First-principles data

When barium copper sulfur fluoride (P4/nmm) is calculated with LAK, the conventional cell volume is 158.1 Å³ and the number of atoms in the cell is 8.
We ran SevenNet-0 (machine-learned potential) on BaSnS₂ (P2₁/c) and found that its conventional cell volume (Z = 4) is 504.0 Å³.
When Pt₂Al₃ (P3̄m1) is calculated with DFT-PBEsol, the conventional cell volume is 79.27 Å³ and the number of atoms in the cell is 5.
When SrLa2Te2F4 (I4/mmm) is calculated with PBEsol+D3(BJ), the conventional cell volume is 357.4 Å³ and the number of atoms in the cell is 18.
When CuFeO3 (P212121) is calculated with r2SCAN+U+rVV10, the conventional cell volume is 203.0 Å³ and the number of atoms in the cell is 20.
When C₁₂H₁₈Cl₂N₂PdS (P1̄) is calculated with r2SCAN+rVV10, the conventional cell volume is 712.8 Å³ and the number of formula units Z is 2.
We ran DFT-r2SCAN on Ag2InGe (P21/m) and found that its conventional cell volume (Z = 20) is 1630 Å³ and its volume per atom is 20.37 Å³.
We ran DFT-PBEsol on BaSrAgZn (R3m) and found that its conventional cell volume (hexagonal axes) is 431.5 Å³ and its number of formula units Z is 3.
When SrCa (R-3m) is calculated with PET-OMat-S (machine-learned potential), the conventional cell volume (hexagonal axes) is 290.1 Å³, the number of formula units Z is 3 and the volume per atom is 48.35 Å³.
We ran DFT-r2SCAN on SbAsS₃ (P2₁/c) and found that its conventional cell volume is 542.6 Å³ and its number of atoms in the cell is 20.
When tungsten digermanide (I4/mmm) is calculated with BEEF-vdW, the conventional cell volume is 92.87 Å³ and the number of atoms in the cell is 6.
We ran PET-OMat-S (machine-learned potential) on SnSiC₂ (R3m) and found that its conventional cell volume (hexagonal axes) is 160.5 Å³, its number of formula units Z is 3 and its volume per atom is 13.37 Å³.
When TaMoW₂ (Fm3̄m) is calculated with PET-MAD-S 1.6 (machine-learned potential), the conventional cell volume (Z = 4) is 260.5 Å³ and the volume per atom is 16.28 Å³.
When Mg₅Ni₉P₇ (P6̄) is calculated with DFT-r2SCAN, the conventional cell volume (Z = 1) is 268.4 Å³ and the volume per atom is 12.78 Å³.
We ran MACE-MPA-0 (machine-learned potential) on CoPt2 (I4/mmm) and found that its conventional cell volume is 85.75 Å³ and its number of formula units Z is 2.
We ran DFT-r2SCAN on Sc₅AsTe₄ (Immm) and found that its conventional cell volume is 490.1 Å³ and its number of atoms in the cell is 20.
When C13H9BrN2O2 (P21) is calculated with r2SCAN+rVV10, the conventional cell volume (54 atoms) is 543.2 Å³.
When Mg₅S₄Se (Imm2) is calculated with DFT-r2SCAN, the conventional cell volume is 465.1 Å³ and the number of formula units Z is 2.
We ran SevenNet-0 (machine-learned potential) on CaOsF₆ (R3̄m) and found that its conventional cell volume (hexagonal axes) is 321.4 Å³, its number of atoms in the cell is 24 and its volume per atom is 13.39 Å³.
We ran DFT-r2SCAN on Sc₂Cu₂P₃ (C2/m) and found that its conventional cell volume is 444.9 Å³ and its number of formula units Z is 4.
When LiSnBr₃ (R3c) is calculated with r2SCAN+rVV10, the conventional cell volume (hexagonal axes) is 862.8 Å³ and the number of formula units Z is 6.
We ran PBE+U on Y2V2O7 (Fd-3m) and found that its conventional cell volume is 1033 Å³ and its number of formula units Z is 8.
We ran PET-OMat-S (machine-learned potential) on Sc₂TiZnN (P4/mmm) and found that its conventional cell volume is 79.75 Å³, its number of formula units Z is 1 and its volume per atom is 15.95 Å³.
When PbGe5SiC (Pmm2) is calculated with PET-OMAD-S (machine-learned potential), the conventional cell volume (8 atoms) is 166.7 Å³ and the volume per atom is 20.84 Å³.
We ran DFT-PBE on germanium carbide (R3̄m) and found that its conventional cell volume (hexagonal axes, Z = 6) is 152.1 Å³.
When LuHfSbO₆ (P2/c) is calculated with r2SCANh, the conventional cell volume is 416.9 Å³, the number of atoms in the cell is 36 and the volume per atom is 11.58 Å³.
When SnSi4C (Cm) is calculated with DFT-r2SCAN, the conventional cell volume is 225.2 Å³ and the number of atoms in the cell is 12.
We ran r2SCAN+rVV10 on BaSc₂O₂ (I4/mmm) and found that its conventional cell volume is 241.9 Å³ and its number of atoms in the cell is 10.
We ran DFT-PBEsol on Mg5CdPt4Au2 (I4/mmm) and found that its conventional cell volume is 388.7 Å³ and its number of formula units Z is 2.
We ran DFT-PBEsol on CrPt₄ (I4/m) (remark: not the ground state) and found that its conventional cell volume (Z = 2) is 143.6 Å³ and its volume per atom is 14.36 Å³.
When RbS₃Br (R3m) is calculated with LAK, the conventional cell volume (hexagonal axes) is 505.7 Å³ and the number of formula units Z is 3.
We ran MACE-MPA-0+D3(BJ) (machine-learned potential) on ordered AlSe₀.₅S₀.₅ (P3m1) and found that its conventional cell volume is 187.5 Å³ and its number of atoms in the cell is 8.